GGA-PBE predicts that Al2In2PAs2Sb [Pmm2, #25] has a conventional cell volume of 216.8 Å³, a number of formula units Z of 1 and a volume per atom of 27.10 Å³.
GGA-PBE predicts that LaTiNb8 [P4/nmm, #129] has a volume of the conventional unit cell (20 atoms) of 393.6 Å³.
PET-OMAD-S (machine-learned potential) gives GaAl2SbAs2 [I-4m2, #119] a unit cell volume (Z = 2) of 298.1 Å³.
r2SCAN+rVV10 gives C15 ScAl2 [Fd-3m] a cell volume V (24 atoms) of 429.4 Å³ and a volume per atom of 17.89 Å³.
PBE+D3(BJ) predicts that titanium tetrachloride [P2/c, #13] has a volume of the unit cell of 248.0 Å³, a number of formula units Z of 2 and a volume per atom of 24.80 Å³.
r²SCAN predicts that Ba2Sr6Ag [Fm-3m, #225] has a volume of the conventional unit cell (Z = 4) of 1989 Å³.
GGA-PBEsol predicts that NbPd2 [Immm, #71] has a unit-cell volume (Z = 2) of 91.37 Å³ and a volume per atom of 15.23 Å³.
LDA predicts that Zn2Mn2S3Te [Pm, #6] has a unit-cell volume of 146.9 Å³, a number of atoms in the cell of 8 and a volume per atom of 18.37 Å³.
r²SCAN predicts that W2MoGe3Si3 [I4mm, #107] has a conventional cell volume of 256.2 Å³ and a number of formula units Z of 2.
GGA-PBE predicts that rock-salt NaCl [Fm-3m] has a cell volume of 183.1 Å³ and a number of atoms in the cell of 8.
B3LYP predicts that Ba7GaTa16O48 [Cm, #8] has a unit-cell volume (Z = 2) of 2307 Å³ and a volume per atom of 16.02 Å³.
PET-OMAD-S+D3(BJ) (machine-learned potential) gives RbKHgSe [I-4m2, #119] a cell volume V of 236.9 Å³, a number of formula units Z of 2 and a volume per atom of 29.62 Å³.